Q: What does r2SCAN+rVV10 give for FrZnCmTe₃ [Cmcm, No. 63]?
A: The net magnetic moment is 0.00 μB per formula unit.

Task: estimate the r2SCAN result for CsCmW2O8 [C2/c].
Answer: net magnetic moment 0.00 μB per formula unit

Task: estimate the r2SCAN result for Ba₅CmO₆ [C2/m, No. 12].
Answer: net magnetic moment 0.00 μB per formula unit